With r²SCAN, we obtain for CsSnF₅ (P4/mmm) a volume of the conventional unit cell (7 atoms) of 147.3 Å³. Calculations on Ni₄InGaAl₂ (Pmmm) with PET-OMat-S (machine-learned potential) yield a unit cell volume of 104.1 Å³, a number of formula units Z of 1 and a volume per atom of 13.01 Å³. With r2SCAN+U, we obtain for CsTl₂PuCl₆ (P2₁/c) a unit cell volume (Z = 2) of 712.0 Å³ and a volume per atom of 35.60 Å³. With PET-OMAD-S (machine-learned potential), we obtain for TiNbAlC (P-6m2) a conventional cell volume (8 atoms) of 111.4 Å³ and a volume per atom of 13.92 Å³. With r2SCAN+rVV10, we obtain for TaSi₃C₂Ge₂ (P3m1) a unit cell volume (8 atoms) of 118.5 Å³. Calculations on NbPt₂Se₆ (C2/m) with r2SCAN+D3(BJ) yield a unit cell volume of 408.4 Å³ and a number of atoms in the cell of 18. Calculations on PtSnIrS5 (P-1) with r2SCAN+rVV10 yield a unit cell volume (16 atoms) of 332.6 Å³. Calculations on In₄P₃Sb (Amm2) with SevenNet-l3i5 (machine-learned potential) yield a volume of the conventional unit cell of 462.9 Å³, a number of formula units Z of 2 and a volume per atom of 28.93 Å³. With r2SCAN+D4, we obtain for (C4H6O4)(Br2) (P-1) a cell volume (16 atoms) of 212.2 Å³. Calculations on YOBr (R-3m) with r2SCAN+D4 yield a cell volume (hexagonal axes) of 378.2 Å³, a number of formula units Z of 6 and a volume per atom of 21.01 Å³. Calculations on Ca₂UP₂O₁₀ (C2/m) with r2SCAN+D3(BJ) yield a unit-cell volume of 379.3 Å³ and a number of formula units Z of 2. With optB88-vdW, we obtain for ZrSSe (R3m) a cell volume V (hexagonal axes) of 219.7 Å³, a number of formula units Z of 3 and a volume per atom of 24.41 Å³. With MACE-MPA-0 (a learned potential that was trained on PBE), at its own relaxed structure and not DFT's, we obtain for alpha-InCl (P213) a conventional cell volume (Z = 32) of 2050 Å³ and a volume per atom of 32.03 Å³. Calculations on TiVSi₂ (P2/m) with PBEsol yield a volume of the unit cell (Z = 1) of 53.42 Å³. With PET-MAD-S 1.6 (machine-learned potential), we obtain for Ca₂Cu₄SeS₃ (Cm) a volume of the unit cell of 355.1 Å³ and a number of formula units Z of 2. Calculations on BaCl2 (P-62m) with PBE+D3 yield a unit cell volume (9 atoms) of 271.9 Å³ and a volume per atom of 30.21 Å³. Calculations on La₂TaNbO₈ (C2) with PBEsol yield a volume of the conventional unit cell of 324.7 Å³ and a number of atoms in the cell of 24. With PET-OMat-S (machine-learned potential), we obtain for InGaSTe (Ima2) a cell volume of 468.4 Å³, a number of formula units Z of 4 and a volume per atom of 29.27 Å³. With PBEsol, we obtain for RhCo₅Ir₃ (Imm2) (remark: doubtful) a volume of the conventional unit cell of 213.9 Å³ and a number of atoms in the cell of 18. Calculations on Pd₄C (Pm-3m) with PET-OMat-S (machine-learned potential) yield a cell volume V (Z = 1) of 70.08 Å³. With r²SCAN, we obtain for K₄Nb₃O₁₀ (I4/mmm) a cell volume V of 477.4 Å³ and a number of formula units Z of 2. With HSE06+D3, we obtain for B17PN18 (P-6m2) a conventional cell volume (Z = 2) of 723.6 Å³. Calculations on ReMnB₄ (P-6m2) with PBE yield a unit cell volume of 50.94 Å³ and a number of formula units Z of 1. Calculations on ScPb2NbO6 (Amm2) with PBEsol yield a volume of the unit cell of 274.3 Å³, a number of atoms in the cell of 20 and a volume per atom of 13.72 Å³.